First-principles data

BaNiCuGe2 in I-4m2, #119 / DFT-r2SCAN / electric field gradient (EFG) Vzz at barium nuclei: -5.47 ×10²¹ V/m² / EFG asymmetry parameter η at the Ba site: 0.00 / absolute value of the nuclear quadrupole coupling constant of barium: 31.2 MHz / maximum barium nuclear quadrupole resonance (NQR) frequency: 15.6 MHz / electric field gradient (EFG) Vzz at nickel nuclei: 0.58 ×10²¹ V/m² / EFG asymmetry parameter η at the Ni site: 0.00
TiRhAuZn in P4mm, #99 / DFT-r2SCAN / electric field gradient (EFG) Vzz at titanium nuclei: 0.68 ×10²¹ V/m² / EFG asymmetry parameter η at the Ti site: 0.00 / absolute value of the nuclear quadrupole coupling constant of titanium: 4.09 MHz / maximum titanium nuclear quadrupole resonance (NQR) frequency: 0.876 MHz / EFG asymmetry parameter η at the Rh site: 0.00
Cs2KMnF6 in I4/mmm / r2SCAN+U / electric field gradient (EFG) Vzz at cesium nuclei: 2.80 ×10²¹ V/m² / EFG asymmetry parameter η at the Cs site: 0.00 / absolute value of the nuclear quadrupole coupling constant of cesium: 0.232 MHz / maximum cesium nuclear quadrupole resonance (NQR) frequency: 0.050 MHz / electric field gradient (EFG) Vzz at potassium nuclei: -1.28 ×10²¹ V/m² / EFG asymmetry parameter η at the K site: 0.00
Na6RaO4 in P42/nmc, #137 / DFT-r2SCAN / electric field gradient (EFG) Vzz at radium nuclei: 8.60 ×10²¹ V/m² / EFG asymmetry parameter η at the Ra site: 0.00 / electric field gradient (EFG) Vzz at oxygen nuclei: -2.94 ×10²¹ V/m² / EFG asymmetry parameter η at the O site: 0.50 / absolute value of the nuclear quadrupole coupling constant of oxygen: 1.82 MHz / maximum oxygen nuclear quadrupole resonance (NQR) frequency: 0.522 MHz
BiFeTaO6 in P42nm, #102 / r2SCAN+U / electric field gradient (EFG) Vzz at bismuth nuclei: 12.6 ×10²¹ V/m² / EFG asymmetry parameter η at the Bi site: 0.80 / absolute value of the nuclear quadrupole coupling constant of bismuth: 129 MHz / maximum bismuth nuclear quadrupole resonance (NQR) frequency: 20.3 MHz / electric field gradient (EFG) Vzz at iron nuclei: 2.15 ×10²¹ V/m² / EFG asymmetry parameter η at the Fe site: 0.69
La2CoInGa in P4/mmm, #123 / DFT-r2SCAN / electric field gradient (EFG) Vzz at lanthanum nuclei: 12.7 ×10²¹ V/m² / EFG asymmetry parameter η at the La site: 0.34 / absolute value of the nuclear quadrupole coupling constant of lanthanum: 63.5 MHz / maximum lanthanum nuclear quadrupole resonance (NQR) frequency: 13.4 MHz / electric field gradient (EFG) Vzz at cobalt nuclei: -15.1 ×10²¹ V/m² / EFG asymmetry parameter η at the Co site: 0.00
AlSBr in C2/m, #12 / r2SCAN+rVV10 / electric field gradient (EFG) Vzz at aluminum nuclei: -1.48 ×10²¹ V/m² / EFG asymmetry parameter η at the Al site: 0.99 / absolute value of the nuclear quadrupole coupling constant of aluminum: 5.24 MHz / maximum aluminum nuclear quadrupole resonance (NQR) frequency: 1.39 MHz / electric field gradient (EFG) Vzz at sulfur nuclei: -3.81 ×10²¹ V/m² / EFG asymmetry parameter η at the S site: 0.92
KSn2 in P63/mmc, #194 / DFT-r2SCAN / electric field gradient (EFG) Vzz at potassium nuclei: -0.11 ×10²¹ V/m² / EFG asymmetry parameter η at the K site: 0.00 / absolute value of the nuclear quadrupole coupling constant of potassium: 0.167 MHz / maximum potassium nuclear quadrupole resonance (NQR) frequency: 0.083 MHz
Sc3Au9Zn2 in Immm / DFT-r2SCAN / electric field gradient (EFG) Vzz at zinc nuclei: 1.69 ×10²¹ V/m² / EFG asymmetry parameter η at the Zn site: 0.60 / absolute value of the nuclear quadrupole coupling constant of zinc: 5.00 MHz / maximum zinc nuclear quadrupole resonance (NQR) frequency: 1.41 MHz
CaAu(SeO3)2 in C2/c, #15 / DFT-r2SCAN / electric field gradient (EFG) Vzz at calcium nuclei: -0.76 ×10²¹ V/m² / EFG asymmetry parameter η at the Ca site: 0.08 / absolute value of the nuclear quadrupole coupling constant of calcium: 0.752 MHz / maximum calcium nuclear quadrupole resonance (NQR) frequency: 0.161 MHz / electric field gradient (EFG) Vzz at selenium nuclei: -35.3 ×10²¹ V/m² / EFG asymmetry parameter η at the Se site: 0.17
YbRhO3 in Cmcm, #63 / DFT-r2SCAN / electric field gradient (EFG) Vzz at rhodium nuclei: -8.79 ×10²¹ V/m² / EFG asymmetry parameter η at the Rh site: 0.25
Y2Pt2Au in P4/mbm / DFT-r2SCAN / electric field gradient (EFG) Vzz at yttrium nuclei: 6.01 ×10²¹ V/m² / EFG asymmetry parameter η at the Y site: 0.36
Pt2As in C2/m / DFT-r2SCAN / electric field gradient (EFG) Vzz at arsenic nuclei: -3.39 ×10²¹ V/m² / EFG asymmetry parameter η at the As site: 0.75 / absolute value of the nuclear quadrupole coupling constant of arsenic: 25.5 MHz / maximum arsenic nuclear quadrupole resonance (NQR) frequency: 13.9 MHz
CrPd14Ga in P4/mmm, #123 / DFT-r2SCAN / electric field gradient (EFG) Vzz at chromium nuclei: 1.05 ×10²¹ V/m² / EFG asymmetry parameter η at the Cr site: 0.00 / absolute value of the nuclear quadrupole coupling constant of chromium: 3.79 MHz / maximum chromium nuclear quadrupole resonance (NQR) frequency: 1.90 MHz / electric field gradient (EFG) Vzz at gallium nuclei: -1.05 ×10²¹ V/m² / EFG asymmetry parameter η at the Ga site: 0.00
Nb5GaGe2 in I4/mcm, #140 / DFT-r2SCAN / electric field gradient (EFG) Vzz at gallium nuclei: 4.32 ×10²¹ V/m² / EFG asymmetry parameter η at the Ga site: 0.00 / absolute value of the nuclear quadrupole coupling constant of gallium: 17.9 MHz / maximum gallium nuclear quadrupole resonance (NQR) frequency: 8.93 MHz / electric field gradient (EFG) Vzz at germanium nuclei: 7.50 ×10²¹ V/m² / EFG asymmetry parameter η at the Ge site: 0.33
C6H12ClCuNO5 in Cc / r2SCAN+rVV10 / electric field gradient (EFG) Vzz at nitrogen nuclei: -6.70 ×10²¹ V/m² / EFG asymmetry parameter η at the N site: 0.35 / absolute value of the nuclear quadrupole coupling constant of nitrogen: 3.31 MHz / maximum nitrogen nuclear quadrupole resonance (NQR) frequency: 2.77 MHz / electric field gradient (EFG) Vzz at copper nuclei: -12.3 ×10²¹ V/m² / EFG asymmetry parameter η at the Cu site: 0.15